At the r²SCAN level, SrNiRhSb2 [P4/nmm] shows an orbital-resolved DOS at E_F for Sr 4d (eV⁻¹ per Sr atom) of 0.39, an orbital-resolved DOS at E_F for Ni 3d (eV⁻¹ per Ni atom) of 0.69, an orbital-resolved DOS at E_F for Rh 4d (eV⁻¹ per Rh atom) of 0.54, an orbital-resolved DOS at E_F for Sb 5s (eV⁻¹ per Sb atom) of 0.055 and an orbital-resolved DOS at E_F for Sb 5p (eV⁻¹ per Sb atom) of 0.39.
At the r²SCAN level, Pt8Cu2Al [C2/m] shows an orbital-resolved DOS at E_F for Pt 5d (eV⁻¹ per Pt atom) of 0.77, an orbital-resolved DOS at E_F for Cu 3d (eV⁻¹ per Cu atom) of 0.23 and an orbital-resolved DOS at E_F for Al 3p (eV⁻¹ per Al atom) of 0.15.
At the r2SCAN+rVV10 level, BiSnSe [R3m] shows an orbital-resolved DOS at E_F for Bi 6s (eV⁻¹ per Bi atom) of 0.008, an orbital-resolved DOS at E_F for Bi 6p (eV⁻¹ per Bi atom) of 0.12, an orbital-resolved DOS at E_F for Sn 5s (eV⁻¹ per Sn atom) of 0.026, an orbital-resolved DOS at E_F for Sn 5p (eV⁻¹ per Sn atom) of 0.069 and an orbital-resolved DOS at E_F for Se 4p (eV⁻¹ per Se atom) of 0.067.
According to r²SCAN, Ti8C4N [R-3m] has an orbital-resolved DOS at E_F for Ti 3d (eV⁻¹ per Ti atom) of 0.57, an orbital-resolved DOS at E_F for C 2p (eV⁻¹ per C atom) of 0.055 and an orbital-resolved DOS at E_F for N 2p (eV⁻¹ per N atom) of 0.037.
At the r²SCAN level, Mg3PdPt2Ga3 [P-62m] shows an orbital-resolved DOS at E_F for Pd 4d (eV⁻¹ per Pd atom) of 0.13, an orbital-resolved DOS at E_F for Pt 5d (eV⁻¹ per Pt atom) of 0.21, an orbital-resolved DOS at E_F for Ga 4s (eV⁻¹ per Ga atom) of 0.080 and an orbital-resolved DOS at E_F for Ga 4p (eV⁻¹ per Ga atom) of 0.46.
According to r²SCAN, La2Pd4Al3Ge [P-4m2] has an orbital-resolved DOS at E_F for La 5d (eV⁻¹ per La atom) of 0.91, an orbital-resolved DOS at E_F for La 4f (eV⁻¹ per La atom) of 0.087, an orbital-resolved DOS at E_F for Pd 4d (eV⁻¹ per Pd atom) of 0.22, an orbital-resolved DOS at E_F for Al 3p (eV⁻¹ per Al atom) of 0.72, an orbital-resolved DOS at E_F for Ge 4s (eV⁻¹ per Ge atom) of 0.022 and an orbital-resolved DOS at E_F for Ge 4p (eV⁻¹ per Ge atom) of 0.35.
At the r²SCAN level, Ba2Ir7O18 [P-1] shows an orbital-resolved DOS at E_F for Ba 5d (eV⁻¹ per Ba atom) of 0.049, an orbital-resolved DOS at E_F for Ir 5d (eV⁻¹ per Ir atom) of 0.71 and an orbital-resolved DOS at E_F for O 2p (eV⁻¹ per O atom) of 0.23.
At the r2SCAN+U level, Ba3Fe2ScO9 [P-3m1] shows an orbital-resolved DOS at E_F for Ba 5d (eV⁻¹ per Ba atom) of 0.011, an orbital-resolved DOS at E_F for Fe 3d (eV⁻¹ per Fe atom) of 0.14, an orbital-resolved DOS at E_F for Sc 3d (eV⁻¹ per Sc atom) of 0.051 and an orbital-resolved DOS at E_F for O 2p (eV⁻¹ per O atom) of 0.37.
At the r²SCAN level, Sr3Au4Zn4 [Immm] shows an orbital-resolved DOS at E_F for Sr 4d (eV⁻¹ per Sr atom) of 0.61, an orbital-resolved DOS at E_F for Au 5d (eV⁻¹ per Au atom) of 0.054 and an orbital-resolved DOS at E_F for Zn 3d (eV⁻¹ per Zn atom) of 0.006.
According to r²SCAN, Mg2NiRh [P4/mmm] has an orbital-resolved DOS at E_F for Ni 3d (eV⁻¹ per Ni atom) of 0.48 and an orbital-resolved DOS at E_F for Rh 4d (eV⁻¹ per Rh atom) of 0.43.
According to r²SCAN, Y6Ni2Ir [Immm] has an orbital-resolved DOS at E_F for Y 4d (eV⁻¹ per Y atom) of 0.78, an orbital-resolved DOS at E_F for Ni 3d (eV⁻¹ per Ni atom) of 0.36 and an orbital-resolved DOS at E_F for Ir 5d (eV⁻¹ per Ir atom) of 0.19.
At the r²SCAN level, Y5AsSe4 [Immm] shows an orbital-resolved DOS at E_F for Y 4d (eV⁻¹ per Y atom) of 0.77, an orbital-resolved DOS at E_F for As 4s (eV⁻¹ per As atom) of 0.006, an orbital-resolved DOS at E_F for As 4p (eV⁻¹ per As atom) of 0.095 and an orbital-resolved DOS at E_F for Se 4p (eV⁻¹ per Se atom) of 0.075.
At the r²SCAN level, GaAl8 [I4/mmm] shows an orbital-resolved DOS at E_F for Ga 4s (eV⁻¹ per Ga atom) of 0.13, an orbital-resolved DOS at E_F for Ga 4p (eV⁻¹ per Ga atom) of 0.26 and an orbital-resolved DOS at E_F for Al 3p (eV⁻¹ per Al atom) of 0.24.
According to r²SCAN, Ca5Y [P4/mmm] has an orbital-resolved DOS at E_F for Ca 3d (eV⁻¹ per Ca atom) of 0.72 and an orbital-resolved DOS at E_F for Y 4d (eV⁻¹ per Y atom) of 1.21.
According to r²SCAN, Y4CuS2 [Cmcm] has an orbital-resolved DOS at E_F for Y 4d (eV⁻¹ per Y atom) of 0.63, an orbital-resolved DOS at E_F for Cu 3d (eV⁻¹ per Cu atom) of 0.088 and an orbital-resolved DOS at E_F for S 3p (eV⁻¹ per S atom) of 0.052.
According to r²SCAN, LaMg4Ga2 [Cmmm] has an orbital-resolved DOS at E_F for La 5d (eV⁻¹ per La atom) of 0.87, an orbital-resolved DOS at E_F for La 4f (eV⁻¹ per La atom) of 0.095, an orbital-resolved DOS at E_F for Ga 4s (eV⁻¹ per Ga atom) of 0.052 and an orbital-resolved DOS at E_F for Ga 4p (eV⁻¹ per Ga atom) of 0.47.
According to r²SCAN, NiPt5 [P4/mmm] has an orbital-resolved DOS at E_F for Ni 3d (eV⁻¹ per Ni atom) of 0.81 and an orbital-resolved DOS at E_F for Pt 5d (eV⁻¹ per Pt atom) of 1.01.
According to r²SCAN, Y2Mg3In4 [Cmce] has an orbital-resolved DOS at E_F for Y 4d (eV⁻¹ per Y atom) of 1.03, an orbital-resolved DOS at E_F for In 5s (eV⁻¹ per In atom) of 0.046 and an orbital-resolved DOS at E_F for In 5p (eV⁻¹ per In atom) of 0.36.
According to r²SCAN, Li3Pd4Sb [I4/mmm] has an orbital-resolved DOS at E_F for Pd 4d (eV⁻¹ per Pd atom) of 0.22, an orbital-resolved DOS at E_F for Sb 5s (eV⁻¹ per Sb atom) of 0.077 and an orbital-resolved DOS at E_F for Sb 5p (eV⁻¹ per Sb atom) of 0.54.
At the r²SCAN level, EuYPb6 [P4/mmm] shows an orbital-resolved DOS at E_F for Eu 5d (eV⁻¹ per Eu atom) of 0.45, an orbital-resolved DOS at E_F for Eu 4f (eV⁻¹ per Eu atom) of 0.34, an orbital-resolved DOS at E_F for Y 4d (eV⁻¹ per Y atom) of 0.76, an orbital-resolved DOS at E_F for Pb 6s (eV⁻¹ per Pb atom) of 0.074 and an orbital-resolved DOS at E_F for Pb 6p (eV⁻¹ per Pb atom) of 0.50.
According to r²SCAN, Ce3Pb4Sn3 [Cmmm] has an orbital-resolved DOS at E_F for Ce 5d (eV⁻¹ per Ce atom) of 0.42, an orbital-resolved DOS at E_F for Ce 4f (eV⁻¹ per Ce atom) of 0.61, an orbital-resolved DOS at E_F for Pb 6s (eV⁻¹ per Pb atom) of 0.037, an orbital-resolved DOS at E_F for Pb 6p (eV⁻¹ per Pb atom) of 0.43, an orbital-resolved DOS at E_F for Sn 5s (eV⁻¹ per Sn atom) of 0.056 and an orbital-resolved DOS at E_F for Sn 5p (eV⁻¹ per Sn atom) of 0.26.
At the r²SCAN level, CsCu4S3 [P4/mmm] shows an orbital-resolved DOS at E_F for Cu 3d (eV⁻¹ per Cu atom) of 0.46 and an orbital-resolved DOS at E_F for S 3p (eV⁻¹ per S atom) of 0.63.
According to r²SCAN, La2GaGe2 [C2/m] has an orbital-resolved DOS at E_F for La 5d (eV⁻¹ per La atom) of 0.32, an orbital-resolved DOS at E_F for La 4f (eV⁻¹ per La atom) of 0.058, an orbital-resolved DOS at E_F for Ga 4s (eV⁻¹ per Ga atom) of 0.026, an orbital-resolved DOS at E_F for Ga 4p (eV⁻¹ per Ga atom) of 0.11, an orbital-resolved DOS at E_F for Ge 4s (eV⁻¹ per Ge atom) of 0.012 and an orbital-resolved DOS at E_F for Ge 4p (eV⁻¹ per Ge atom) of 0.14.
According to r²SCAN, AgZnAl14 [Amm2] has an orbital-resolved DOS at E_F for Ag 4d (eV⁻¹ per Ag atom) of 0.083, an orbital-resolved DOS at E_F for Zn 3d (eV⁻¹ per Zn atom) of 0.016 and an orbital-resolved DOS at E_F for Al 3p (eV⁻¹ per Al atom) of 0.23.